Cr<sub>2</sub>As [Fm-3m]
functional: DFT (PBEsol)
remark: not the ground state
total magnetic moment: 3.97 μB per formula unit

AgCo [R-3m]
functional: r2SCAN meta-GGA
remark: another spin order may be lower
magnetic moment: 1.85 μB/formula unit

Ba<sub>2</sub>TeI<sub>2</sub> [R-3m]
functional: r2SCAN+rVV10
total spin moment per formula unit: 0.00 μB

zirconium diphosphide [Pnma]
functional: r2SCAN meta-GGA
magnetic moment per formula unit: 0.00 μB

GaScO<sub>3</sub> [P6<sub>3</sub>/mmc]
functional: r2SCAN meta-GGA
magnetic moment per formula unit: 0.00 μB

TaNi<sub>2</sub>YO<sub>6</sub> [R3]
functional: TASK
total magnetic moment per formula unit: 0.00 μB

Au4TiTe4 [P-43m]
functional: r2SCAN+rVV10
total spin moment: 0.00 μB per formula unit

W<sub>2</sub>NiO<sub>7</sub> [C2/c]
functional: r2SCAN+U+rVV10
remark: the magnetic order is undecided
total magnetic moment: 2.0 μB/formula unit

Ca5Y3Mn3Ti5O24 [P1]
functional: r2SCAN meta-GGA
net moment: 0.00 μB/formula unit

Hg<sub>2</sub>OS [P-1]
functional: r2SCAN+rVV10
magnetic moment per formula unit: 0.00 μB

Fe<sub>3</sub>V<sub>14</sub>B<sub>2</sub> [Cmmm]
functional: r2SCAN meta-GGA
net moment: 1.57 μB/formula unit

LiTi [Pm-3m]
functional: DFT (PBE)
remark: another spin order may be lower
net moment per formula unit: 0.70 μB

Hf<sub>15</sub>BiN<sub>8</sub> [Imm2]
functional: r2SCAN meta-GGA
net moment per formula unit: 0.00 μB

CuLi<sub>4</sub>O<sub>3</sub> [Cc]
functional: r2SCAN meta-GGA
magnetic moment per formula unit: 0.00 μB

La5As4Se [Immm]
functional: r2SCAN+rVV10
magnetic moment: 0.00 μB/formula unit

ilmenite cadmium metatitanate
functional: HSE06+D3
total magnetization: 0.00 μB per formula unit